Computed values

LiY4BiS8 [R3m] | r²SCAN+rVV10 shifted to the HSE06 gap | onset of direct absorption at 1 per μm 3.08 eV | calculated onset above band gap 0.29 eV | onset of direct absorption at 10 per μm 3.68 eV | direct absorption at 589 nm 0.00 per μm | efficiency of an ideal solar cell 0.5 μm thick by direct absorption 3.3 %
rhombohedral RbLuS<sub>2</sub> (0001)/cubic zinc sulfide (111)A interface | r²SCAN+rVV10 | work of separation 0.291 J/m² | shortest distance across 3.25 Å | interface dipole -1.39 eV
tetragonal digallium pentatelluride (121)/delafossite cuprous chromite (01-12) heterostructure | r²SCAN+rVV10 with HSE06 band edges | valence offset (film less substrate) 0.626 eV | conduction offset (film less substrate) -1.14 eV
CdIn<sub>4</sub>P<sub>4</sub>Se [R3m] | HSE | calculated band gap 1.24 eV
YSc<sub>2</sub>Zr [Amm2] | r²SCAN | states at the Fermi level 1.36 per eV per atom
RbPrTe4 [P4/nbm], at 300 K | r²SCAN+rVV10 | median free path (heat carriers) 18 nm | median speed (heat carriers) 1.6 km/s | median lifetime (heat carriers) 9.8 ps
P42/mnm FeF2(101) on P42/mnm TiO2(100) | r²SCAN+rVV10 | work of separation 1.71 J/m² | shortest distance across 1.94 Å | interface dipole -1.22 eV
Ca<sub>2</sub>ZrO<sub>4</sub> [Pbam] | GGA-PBEsol | lowest optical phonon at the zone centre (negative if imaginary) 101.2 cm⁻¹ | mean electronic relative permittivity 4.171 | long-wavelength refractive index (mean over directions) 2.042
B2 CoGa, pressurized to 9 GPa | SCAN | density of states within about 0.2 eV of the Fermi level 0.550 states/eV per atom | mean Fermi velocity 2.694 10⁵ m/s
GaTa(PO<sub>4</sub>)<sub>2</sub>(SO<sub>4</sub>) [Cc] | r²SCAN shifted to the HSE06 gap | refractive index at long wavelengths 1.68 | electronic permittivity 2.82 | refractive index at 589 nm 1.70 | birefringence at long wavelengths 0.026 | birefringence at 589 nm 0.030 | Abbe number 40
bcc niobium (110)/tetragonal Cu<sub>2</sub>ZnSiTe<sub>4</sub> (001) interface | r²SCAN+rVV10 | shortest distance across 2.61 Å | interface dipole 0.260 eV
MgBePb<sub>2</sub>P<sub>4</sub> [I-4] | PET-OMAD-S (machine-learned potential) | lowest optical phonon at the zone centre (negative if imaginary) 62.05 cm⁻¹
AgPtAsS2 [Cmc21] | r²SCAN | mean electronic permittivity 15.90
cubic lithium chloride (100)/chalcopyrite CuBS<sub>2</sub> (101) interface | r²SCAN+rVV10 | work of separation 0.35 J/m² | shortest distance across 2.37 Å | interface dipole -1.43 eV
SrSeO<sub>3</sub> (strontium selenite) [P2<sub>1</sub>/c], vacancy on the Sr sublattice | r²SCAN+rVV10 with HSE06 band edges | transition level above valence band (-1/-2) 1.66 eV | transition level below conduction band (-1/-2) 4.23 eV
FeB<sub>4</sub> (iron tetraboride) [P6<sub>3</sub>/mmc] | r²SCAN | permittivity at 633 nm (ε1) 4.9 | permittivity at 633 nm (ε2) 18
YFeSi [P4/nmm] | r²SCAN | volume 18.5 Å³/atom
Mg<sub>2</sub>GaBiO<sub>6</sub> [R3], -4.5% equibiaxial strain in (10-10) | GGA-PBEsol | static dielectric constant 13.2
Ho3Ru2Ge3 [Cmcm] | r²SCAN | electrons per atom (filled shells, Ge 4p) 2.9 | band centre from the Fermi level (filled shells, Ge 4p) -2.98 eV
Hf<sub>2</sub>ZrPt [P4/mmm] | r²SCAN | shear modulus 59.2 GPa | Young's modulus 155 GPa | Poisson ratio 0.31 | density 13.2 g/cm³ | hydrostatic bulk modulus 130 GPa | universal anisotropy index 0.53
aluminogermanate sodalite Na<sub>4</sub>Al<sub>3</sub>Ge<sub>3</sub>O<sub>12</sub>Br | r²SCAN | energy above hull 0.0 meV/atom | cohesive energy 5.10 eV/atom | density 2.93 g/cm³
HgGa<sub>4</sub>As<sub>4</sub>S [R3m], electron transport | HSE06 + SOC | highest power factor over relaxation time (300 K) 1.0 ×10¹⁰ W/(m K² s) | highest power factor over relaxation time (600 K) 2.7 ×10¹⁰ W/(m K² s) | highest power factor over relaxation time (900 K) 6.5 ×10¹⁰ W/(m K² s)
LaIrPN [P4/nmm] | r²SCAN | wavelength (dip in reflectance) 460 nm | reflectance (dip in reflectance) 29 %
VWP<sub>2</sub> [Pmc2<sub>1</sub>] | N12 | volume 13.2 Å³/atom
LiPbMnO<sub>4</sub> [Imma] | r²SCAN+U shifted to the HSE06 gap | refractive index at long wavelengths 2.09 | electronic permittivity 4.38 | refractive index at 589 nm 2.19 | birefringence at long wavelengths 0.193 | birefringence at 589 nm 0.204 | onset of direct absorption at 1 per μm 2.80 eV
beta-sodium tetrahydridoborate [P4<sub>2</sub>/nmc] | r²SCAN | energy above hull 0.0 meV/atom | cohesive energy 3.15 eV/atom | density 1.17 g/cm³; vs experiment: NaBH4 (Fm-3m): density = 1074 kg/m³ (298 K)
wurtzite zinc monoxide | vdW-DF3-opt2 | isotropic shear modulus 40.8 GPa | isotropic Young's modulus 111 GPa | isotropic Poisson's ratio 0.366 | elastic constant C11 196 GPa | elastic constant C12 117 GPa | elastic constant C13 101 GPa; vs experiment: shear modulus = 45.55 GPa (wurtzite, single crystal, 293 K, Hill average from single-crystal constants, ultrasonic pulse), Young's modulus = 122 GPa (hexagonal, polycrystal, 293 K), Poisson's ratio = 0.357 (wurtzite, single crystal, 293 K, Hill average from single-crystal constants, ultrasonic pulse), C11 = 207 GPa (hexagonal, single crystal, 293 K, ultrasonic), C12 = 121.1 GPa (single crystal), C13 = 106.1 GPa (300 K)
double perovskite lanthanum magnesium titanate, substitutional Mn on the Mg site, optimal growth conditions for forming the defect | r²SCAN with HSE06 band edges (remark: further charges may be stable) | formation energy with Fermi level at valence band top (charge +5) -6.35 eV | formation energy with Fermi level at valence band top (charge +3) -5.67 eV | formation energy with Fermi level at valence band top (charge +2) -5.91 eV | formation energy with Fermi level at valence band top (charge +1) -3.11 eV
In2Ga7Sn [Cmmm] | r²SCAN | permittivity at 633 nm (ε1) -38 | permittivity at 633 nm (ε2) 29
LaPt<sub>2</sub>B<sub>2</sub>C (lanthanum platinum borocarbide) [I4/mmm] | r²SCAN | mean Bader charge (La) 1.75 e | mean Bader charge (Pt) -0.60 e | mean Bader charge (B) 0.95 e | mean Bader charge (C) -2.44 e
Rb<sub>3</sub>Mo<sub>2</sub>Cl<sub>9</sub> [P6<sub>3</sub>/mmc] | r²SCAN+U+rVV10 shifted to the HSE06 gap | refractive index at 589 nm (across c) 1.88 | refractive index at 589 nm (along c) 1.92
AgZn2InSe4 [I-42m] | HISS | calculated band gap 1.96 eV